{"formula": "BaTaRuAs2", "sg": "No. 119", "xc": "r2SCAN meta-GGA", "interband ε2 at 0.5 eV": 22, "interband ε2 at 0.75 eV": 15, "interband ε2 at 1 eV": 13, "interband ε2 at 1.25 eV": 17, "interband ε2 at 1.5 eV": 16, "interband ε2 at 2 eV": 9.6}
{"formula": "YbRu3B2", "sg": "No. 191", "xc": "r2SCAN meta-GGA", "magnitude of the spin contribution to the ytterbium magnetic moment in the presence of SOC [μB]": 0.32, "spin contribution to the total magnetic moment with SOC [μB per formula unit]": 0.58}
{"formula": "GeSiN2S", "sg": "No. 2", "xc": "PET-MAD, harmonic, on a structure that the potential relaxed and DFT didn't", "frequency of the softest zone-centre optic mode with a machine-learning interatomic potential (negative when imaginary) [1/cm]": 16, "ML-potential frequency of the top Gamma-point phonon excluding the LO shift [1/cm]": 1147, "lowest vibrational wavenumber among modes that double the unit cell (machine-learned force field, negative when imaginary) [1/cm]": 5, "most negative phonon frequency (MLIP, 0 if no imaginary modes) [1/cm]": 0, "highest phonon frequency from a machine-learned interatomic potential [1/cm]": 1147, "MLIP-predicted mean phonon wavenumber [1/cm]": 465}
{"formula": "CaY2SnO6", "sg": "No. 146", "case": "+1.5% biaxial strain in the (10-10) plane", "xc": "r2SCAN+rVV10", "volume [Å^3/atom]": 14}
{"formula": "Sr2YAlTe5", "sg": "No. 36", "case": "tellurium-site fluorine, site 4a at 0 0.5 0.42", "xc": "r2SCAN+rVV10 with HSE06 band edges", "remark": "further charges may be stable", "(+1/−1) defect level above the top of the valence band [eV]": 1.65, "(+1/−1) defect level below the bottom of the conduction band [eV]": 0.11}
{"formula": "CaPO3F·2H2O", "sg": "No. 2", "xc": "HSE06 hybrid DFT", "calculated smallest direct band-gap energy Eg,dir [eV]": 7.27, "calculated SOC-corrected band gap [eV]": 7.20}
{"formula": "Y4SbAsSe2", "sg": "No. 10", "case": "antimony-site tungsten, 1 in 4", "xc": "DFT (PBEsol)", "near-Fermi-level density of states (DOS, window half-width ≈ 0.4 eV) [states/eV per atom]": 0.460}
{"formula": "β-(InxGa1−x)2O3 (x = 0.125)/β-(AlxGa1−x)2O3 (x = 0.625) on a (−201) β-Al0.25Ga1.75O3 substrate", "xc": "a dielectric-dependent hybrid with spin–orbit coupling", "remark": "this method failed a lab check: barrier for holes", "valence band offset (β-In0.25Ga1.75O3 relative to β-Al1.25Ga0.75O3) [eV]": 0.455}
{"formula": "V3Cr2Rh", "sg": "P4/mmm", "xc": "r2SCAN meta-GGA", "formation enthalpy [eV/atom]": -0.2}
{"formula": "Ba3O2(AsO4)", "sg": "Cmc21", "xc": "r2SCAN meta-GGA", "NN As–O separation [Å]": 1.70, "NN Ba–O separation [Å]": 2.52}
{"formula": "RbCr3O8", "sg": "C2/m", "xc": "r2SCAN meta-GGA", "formation enthalpy [eV/atom]": -2.1}
{"formula": "ZnIn2Se3S", "sg": "No. 1", "xc": "HSE06 hybrid DFT", "calculated smallest direct band-gap energy Eg,dir [eV]": 2.06, "calculated SOC-corrected band gap [eV]": 1.97}
{"formula": "CuZn5", "sg": "No. 51", "xc": "r2SCAN meta-GGA", "mean Bader charge on copper atoms [e]": -0.16, "mean Bader charge on zinc atoms [e]": 0.03}
{"formula": "Zr2Al", "sg": "No. 38", "xc": "r2SCAN+D3(BJ)", "calculated E_gap [eV]": 0.0, "measured": "Zr2Al (phase not stated): band gap = 0 eV (metallic, no gap)"}
{"formula": "Cs2NaMnF6", "sg": "No. 139", "xc": "r2SCAN+U", "m(Mn) [μB]": 3.32}
{"formula": "LaRh2GaGe", "sg": "No. 107", "xc": "r2SCAN meta-GGA", "mean Bader charge on lanthanum atoms [e]": 1.60, "mean Bader charge on rhodium atoms [e]": -0.74, "mean Bader charge on gallium atoms [e]": 0.07, "mean Bader charge on germanium atoms [e]": -0.20}
{"formula": "Sc3Cu5", "sg": "No. 123", "xc": "r2SCAN meta-GGA", "ρ_calc [g/cm3]": 6.11, "energy above the convex hull of competing phases [meV/atom]": 15, "cohesive energy [eV/atom]": 4.18, "total DOS at the Fermi energy [per eV per atom]": 0.57}
{"formula": "Co2FeF6", "sg": "No. 136", "xc": "r2SCAN+U", "Néel transition temperature [K]": 40, "TMF [K]": 57, "Curie–Weiss temperature [K]": -64, "magnon band width [meV]": 10, "spin-wave velocity along the fastest direction [km/s]": 3.0, "magnon velocity (minimum) [km/s]": 1.8}
{"formula": "Ca2LaTaO6", "sg": "No. 4", "case": "temperature: 300", "xc": "r2SCAN meta-GGA", "lattice thermal conductivity along the most conductive direction at 300 K (BTE, r2SCAN) [W m⁻¹ K⁻¹]": 2.05, "κL (avg., isotopically pure, 300 K, r2SCAN-BTE) [W m⁻¹ K⁻¹]": 2.01, "four-phonon contribution to the total scattering rate of heat-carrying phonons at 300 K (BTE, r2SCAN) [%]": 19.0, "mean free path above which phonons carry half of the heat at 300 K (Boltzmann transport, r²SCAN) [nm]": 27.3, "lattice thermal conductivity along the a axis at 300 K from the Boltzmann transport equation with r2SCAN [W m⁻¹ K⁻¹]": 2.04, "lattice contribution to the thermal conductivity along b at 300 K (Boltzmann transport, r2SCAN meta-GGA) [W m⁻¹ K⁻¹]": 1.99}
{"formula": "Sc4C3", "sg": "No. 220", "xc": "r2SCAN meta-GGA", "lattice thermal conductivity along the most conductive direction at 300 K (BTE, r2SCAN) [W m⁻¹ K⁻¹]": 10.60, "κL (avg., isotopically pure, 300 K, r2SCAN-BTE) [W m⁻¹ K⁻¹]": 11.15, "four-phonon contribution to the total scattering rate of heat-carrying phonons at 300 K (BTE, r2SCAN) [%]": 11.8, "mean free path above which phonons carry half of the heat at 300 K (Boltzmann transport, r²SCAN) [nm]": 19.6, "lattice thermal conductivity along the a axis at 300 K from the Boltzmann transport equation with r2SCAN [W m⁻¹ K⁻¹]": 10.60, "lattice contribution to the thermal conductivity along b at 300 K (Boltzmann transport, r2SCAN meta-GGA) [W m⁻¹ K⁻¹]": 10.60}
{"formula": "Sr2MnNi3Ge4", "sg": "P-4m2", "xc": "r2SCAN with spin–orbit coupling", "spin magnetization [T]": 0.21}
{"formula": "C11H10O2", "sg": "No. 2", "xc": "r2SCAN+rVV10", "2p orbital population per C atom (occupied states)": 2.7, "normalized first moment of the occupied C 2p projected density of states about the VBM [eV]": -5.00, "1s orbital population per H atom (occupied states)": 0.7, "normalized first moment of the occupied H 1s projected density of states about the VBM [eV]": -5.35, "2p orbital population per O atom (occupied states)": 4.5, "normalized first moment of the occupied O 2p projected density of states about the VBM [eV]": -4.40}
{"formula": "BaBe2As2 (103)", "sg": "No. 139", "xc": "r2SCAN+rVV10", "surface energy σ [J/m²]": 0.6}
{"formula": "Nb5Bi", "sg": "Cmmm", "case": "(110) surface, ending in half a plane of Bi over Nb", "xc": "r2SCAN meta-GGA", "E_vac − EF [eV]": 4.2}